DFT results

- melt-quenched amorphous O₀.₆Al₀.₄, Ag_Al: HSE06 hybrid DFT (remark: this method failed its lab check; a learned potential made the glass; the carrier often lies away from the defect) standard deviation over sites of the transition level above valence band (+1/0) 0.40 eV
- melt-quenched amorphous O₀.₆₆₆₇Hf₀.₃₃₃₃, W_Hf: HSE06 hybrid DFT (remark: this method failed its lab check; a learned potential made the glass) standard deviation over sites of the transition level above valence band (+2/+1) 0.20 eV, standard deviation over sites of the transition level above valence band (+1/0) 0.21 eV, standard deviation over sites of the transition level above valence band (0/-1) 0.26 eV
- melt-quenched amorphous O₀.₅₇₁₄In₀.₁₄₂₉Ga₀.₁₄₂₉Zn₀.₁₄₂₉, V_O: HSE06 hybrid DFT (remark: this method failed its lab check; a learned potential made the glass; only 2 of 12 sites gave a value) standard deviation over sites of the transition level above valence band (0/-2) 0.11 eV
- melt-quenched amorphous O₀.₄₅₄₅Si₀.₃₆₃₆N₀.₁₈₁₈, electrons trapped by the film itself: HSE06 hybrid DFT (remark: this method failed its lab check in oxides; a learned potential made the glass; HSE06 spreads holes too much in silica) standard deviation over sites of the transition level above valence band (0/-1) 0.86 eV, standard deviation over sites of the transition level above valence band (-1/-2) 0.75 eV, standard deviation over sites of the transition level above valence band (0/-2) 0.62 eV
- melt-quenched amorphous O₀.₆₆₆₇Si₀.₃₃₃₃, Lu_Si: HSE06 hybrid DFT (remark: this method failed its lab check; a learned potential made the glass; HSE06 spreads holes too much in silica) standard deviation over sites of the transition level above valence band (0/-1) 0.31 eV
- melt-quenched amorphous O₀.₆₂₅Al₀.₂₅Si₀.₁₂₅, Fᵢ: HSE06 hybrid DFT (remark: this method failed its lab check; a learned potential made the glass; HSE06 spreads holes too much in silica; the carrier often lies away from the defect) standard deviation over sites of the transition level above valence band (0/-1) 0.16 eV
- melt-quenched amorphous O₀.₅₇₁₄Al₀.₂₈₅₇Mg₀.₁₄₂₉, H_O: HSE06 hybrid DFT (remark: this method failed its lab check; a learned potential made the glass; often metastable) standard deviation over sites of the transition level above valence band (+1/0) 0.31 eV
- melt-quenched amorphous O₀.₆La₀.₄, Ru_La: HSE06 hybrid DFT (remark: this method failed its lab check; a learned potential made the glass) standard deviation over sites of the transition level above valence band (+3/+2) 0.32 eV, standard deviation over sites of the transition level above valence band (+2/+1) 0.15 eV, standard deviation over sites of the transition level above valence band (+1/0) 0.13 eV, standard deviation over sites of the transition level above valence band (0/-1) 0.16 eV